When Ga2BP3 in Imm2 (in the Al2BP3 lattice) is calculated with ωB97X, the calculated Eg^dir is 6.700 eV.
We ran r2SCAN+rVV10 on NaIn5I6 in C2/m and found that its ΔE_hull is 57 meV/atom, its cohesion energy is 2.55 eV atom⁻¹, its density is 4.76 g/cc and its DFT+SOC formation energy is -0.607 eV atom⁻¹.
We ran DFT-HSE06 on an Ag-site vacancy in AgCuZnSnTe4 in I-4 and found that its charge-state transition level (−1/0) referenced to the VBM is 0.06 eV and its charge-state transition level (−1/0) under the CBM is 0.38 eV.
We ran HSE06+SOC on mobile holes (h⁺) in SbAsO4 in P2_1/m and found that its S at carrier concentration 1e+18 cm⁻³ and T = 600 K is 728 μV/K, its S at carrier concentration 1e+19 cm⁻³ and T = 600 K is 529 μV/K, its S at carrier concentration 1e+20 cm⁻³ and T = 600 K is 333 μV/K and its S at carrier concentration 1e+21 cm⁻³ and T = 600 K is 149 μV/K.